Calculated properties

compound & symmetry & functional & calculated least direct gap with spin-orbit coupling [eV] \\
\hline
Na4TlF5 & C2/m & r²SCAN & 3.25 \\